Computed values

trigonal PtCuBa₂O₆ (P3̄m1) was studied in r2SCAN meta-GGA, where its cell volume per atom equals 14.4 A^3/atom.
Within r²SCAN with spin–orbit coupling, electrons in Cu2InAlSe2S2 (C2) (remark: The undoped crystal's own electrons and holes change the coefficient by 10 μV/K or more up to 10¹⁸ per cm³ at 900 K, and the second set's often at heavier doping and lower temperature too. Those values hang on the gap, and on giving electrons and holes the same relaxation time. r2SCAN usually makes a gap too narrow. HSE06 gives these bands a gap of 1.71 eV) is found to have a Seebeck coefficient at 600 K and a carrier concentration of 1e+18 cm⁻³ of -351 μV/K, a Seebeck coefficient at 600 K and a carrier concentration of 1e+19 cm⁻³ of -170 μV/K and a Seebeck coefficient at 600 K and a carrier concentration of 1e+20 cm⁻³ of -58 μV/K.
Within r²SCAN+rVV10, TaNi₂(001)/Mo₃Ge(100) is found to have a work of separation W_sep of 4.69 J/m², a minimum atom–atom distance between film and substrate of 2.24 Å and a work function of TaNi₂ minus that of Mo₃Ge of 1.27 eV.
rhombohedral Pt₂B (R3̄m) was studied in rev-vdW-DF2, where its net magnetization equals 0.00 Bohr magnetons per atom.
Within r²SCAN with HSE06 band edges, a Ti self-interstitial in monoclinic TiAs₂O₇ (titanium pyroarsenate) (C2/c) (remark: further charges may be stable) is found to have an E_ZPL (hole capture, initial charge +3) of 2.36 eV, a lattice relaxation energy for hole capture by the +3 charge state of 0.84 eV, an average phonon energy ⟨ħω⟩ for hole trapping at a defect of charge +3 of 84 meV, a S (Huang–Rhys, lower bound) for h⁺ capture at q = +3 of 10.0, a classical barrier ΔE_b for non-radiative hole capture in the +3 charge state of 0.69 eV and a vertical emission energy for radiative hole capture by the +3 state of 1.52 eV.
monoclinic NiLaF₇ (P2₁/c) was studied in r²SCAN+U, where its formation enthalpy equals -2.86 eV/atom.
hexagonal Ti₃CdN₂ (P6₃/mmc) was studied in DFT-LDA, where its net magnetization equals 0.00 Bohr magnetons per atom.
Within DFT (PBEsol), the (001) surface of Ti5NbAl6 (Immm) (11.9 Å film) is found to have a surface energy γ of 1.79 J/m².
monoclinic PuKP₂S₇ (P2₁/c) was studied in r2SCAN meta-GGA, where its energy above the hull (EAH) equals 0.0 meV/atom, its cohesive energy equals 3.88 eV/atom, its density equals 3.45 g/cm³ and its SOC-corrected formation energy equals -1.004 eV/atom.
tetragonal AuCuCs₂Cl₂Br₄ (I4/mmm) was studied in HSE06 hybrid DFT, where its calculated E_g equals 1.33 eV.
triclinic Fe₄DyBaO₇ (P1) was studied in r²SCAN+U, where its 45 component of the elastic stiffness tensor in Voigt notation equals -4.1 GPa, its 46 component of the elastic stiffness tensor in Voigt notation equals -2.7 GPa and its 56 component of the elastic stiffness tensor in Voigt notation equals 1.7 GPa.
tetragonal Ni₇GeSb₂P₂ (I4/mmm) was studied in r2SCAN meta-GGA, where its magnitude of C_Q(Sb) equals 60.9 MHz, its highest pure quadrupole resonance frequency of antimony equals 18.3 MHz, its P-site V_zz equals -3.21 ×10²¹ V/m² and its EFG asymmetry (P) equals 0.00.